Q: What does r2SCAN+rVV10 give for rock-salt lanthanum arsenide (space group Fm-3m)?
A: The wavelength of the reflectance dip is 490 nm and the R_min at the reflectivity dip is 30 %.

Q: What does r2SCAN+U+rVV10 give for monoclinic Cu3Tl2Br8 (space group C2/m)?
A: The wavelength of the reflectance dip is 440 nm and the R_min at the reflectivity dip is 8 %.

Q: What does DFT-r2SCAN give for orthorhombic V3Ga (vanadium-gallium) (space group Cmcm)?
A: The wavelength of the reflectance dip is 540 nm and the R_min at the reflectivity dip is 53 %.

Task: estimate the DFT-r2SCAN result for cubic AgPt6Sb (space group Fm-3m).
Answer: wavelength of the reflectance dip 600 nm and R_min at the reflectivity dip 57 %

Q: What does DFT-r2SCAN give for tetragonal SnZr2Mg (space group I4/mmm)?
A: The wavelength of the reflectance dip is 440 nm and the R_min at the reflectivity dip is 46 %.